Computed values

At the r²SCAN level, Ag$_{3}$MgSc$_{4}$ (space group Pmmm) shows a unscreened plasma energy of free electrons of 3.81 eV, a least unscreened plasma energy over polarisations of 3.48 eV, a lowest plasmon of 11.11 eV, a plasmonic quality −ε1/ε2 at 633 nm of 0.26, a sunlight absorbed by an opaque piece of 43 % and a daylight through a 10 nm film of 41 %. According to r²SCAN, AgCuBaAs$_{2}$ (space group I$\bar{4}$m2) has a unscreened plasma energy of free electrons of 2.63 eV, a least unscreened plasma energy over polarisations of 2.55 eV, a lowest plasmon of 12.73 eV, a sunlight absorbed by an opaque piece of 56 % and a width of hyperbolic range of 0.00 eV. According to r²SCAN, Al$_{8}$Cu$_{4}$Y (space group I4/mmm) has a unscreened plasma energy of free electrons of 4.46 eV, a lowest plasmon of 16.19 eV, a plasmonic quality −ε1/ε2 at 633 nm of 0.08, a sunlight absorbed by an opaque piece of 33 %, a daylight through a 10 nm film of 12 % and a width of hyperbolic range of 0.00 eV. According to r²SCAN, Ag$_{3}$Ni$_{2}$Y$_{2}$ (space group Cmmm) has a unscreened plasma energy of free electrons of 3.82 eV, a least unscreened plasma energy over polarisations of 3.62 eV, a lowest plasmon of 9.77 eV, a plasmonic quality −ε1/ε2 at 633 nm of 0.24, a sunlight absorbed by an opaque piece of 40 % and a daylight through a 10 nm film of 26 %. At the r²SCAN level, TaNi4B2 (space group Cmmm) shows a unscreened plasma energy of free electrons of 5.07 eV, a least unscreened plasma energy over polarisations of 4.98 eV, a lowest plasmon of 20.21 eV, a plasmonic quality −ε1/ε2 at 633 nm of 0.38, a sunlight absorbed by an opaque piece of 33 % and a daylight through a 10 nm film of 21 %. At the r²SCAN level, Ta4ZnSiC2 (space group P-6m2) shows a unscreened plasma energy of free electrons of 2.73 eV, a lowest plasmon of 21.39 eV, a sunlight absorbed by an opaque piece of 44 %, a daylight through a 10 nm film of 25 %, a width of hyperbolic range of 0.00 eV and a mean interband ε2 from 800 to 2500 nm of 45. According to r²SCAN, Zr8Ga2C3N3 (space group P-3m1) has a unscreened plasma energy of free electrons of 2.77 eV, a least unscreened plasma energy over polarisations of 1.87 eV, a lowest plasmon of 15.68 eV, a plasmonic quality −ε1/ε2 at 633 nm of 0.09, a sunlight absorbed by an opaque piece of 43 % and a daylight through a 10 nm film of 24 %. At the r²SCAN level, Zn12Bi (space group I4/mmm) shows a unscreened plasma energy of free electrons of 6.83 eV, a least unscreened plasma energy over polarisations of 6.71 eV, a lowest plasmon of 12.12 eV, a plasmonic quality −ε1/ε2 at 633 nm of 1.4, a sunlight absorbed by an opaque piece of 14 % and a daylight through a 10 nm film of 10 %. At the r²SCAN level, Ni$_{2}$TbB$_{2}$ (space group C2/c) shows a unscreened plasma energy of free electrons of 3.46 eV, a least unscreened plasma energy over polarisations of 2.67 eV, a lowest plasmon of 16.78 eV, a plasmonic quality −ε1/ε2 at 633 nm of 0.00, a sunlight absorbed by an opaque piece of 44 % and a daylight through a 10 nm film of 29 %. According to r²SCAN, NiLaSi$_{3}$ (space group I4mm) has a unscreened plasma energy of free electrons of 4.54 eV, a least unscreened plasma energy over polarisations of 2.48 eV, a lowest plasmon of 15.85 eV, a sunlight absorbed by an opaque piece of 41 %, a daylight through a 10 nm film of 18 % and a width of hyperbolic range of 0.00 eV. At the r²SCAN level, Zr5AgIn3 (space group P63/mcm) shows a unscreened plasma energy of free electrons of 2.84 eV, a least unscreened plasma energy over polarisations of 2.10 eV, a lowest plasmon of 14.71 eV, a plasmonic quality −ε1/ε2 at 633 nm of 0.13, a sunlight absorbed by an opaque piece of 46 % and a daylight through a 10 nm film of 32 %. According to r²SCAN, Ti$_{2}$SbP (space group P6$_{3}$/mmc) has a unscreened plasma energy of free electrons of 2.32 eV, a lowest plasmon of 18.82 eV, a sunlight absorbed by an opaque piece of 48 %, a daylight through a 10 nm film of 31 %, a width of hyperbolic range of 0.00 eV and a mean interband ε2 from 800 to 2500 nm of 35. At the r²SCAN level, InIr$_{4}$Y (space group F$\bar{4}$3m) shows a unscreened plasma energy of free electrons of 3.41 eV, a lowest plasmon of 14.78 eV, a plasmonic quality −ε1/ε2 at 633 nm of 0.18, a sunlight absorbed by an opaque piece of 35 %, a daylight through a 10 nm film of 14 % and a mean interband ε2 from 800 to 2500 nm of 57. At the r²SCAN level, ZnPt$_{2}$SrSi$_{2}$ (space group P$\bar{3}$m1) shows a unscreened plasma energy of free electrons of 6.01 eV, a least unscreened plasma energy over polarisations of 1.30 eV, a lowest plasmon of 15.49 eV, a plasmonic quality −ε1/ε2 at 633 nm of 0.32 and a sunlight absorbed by an opaque piece of 38 %. At the r²SCAN level, GaIrZr$_{4}$ (space group I422) shows a unscreened plasma energy of free electrons of 2.94 eV, a least unscreened plasma energy over polarisations of 1.82 eV, a lowest plasmon of 16.83 eV, a plasmonic quality −ε1/ε2 at 633 nm of 0.31, a sunlight absorbed by an opaque piece of 36 % and a daylight through a 10 nm film of 25 %. According to r²SCAN, RuMn$_{2}$ (space group Cmcm) has a unscreened plasma energy of free electrons of 3.34 eV, a least unscreened plasma energy over polarisations of 2.62 eV, a sunlight absorbed by an opaque piece of 39 %, a daylight through a 10 nm film of 15 %, a width of hyperbolic range of 0.00 eV and a mean interband ε2 from 800 to 2500 nm of 45.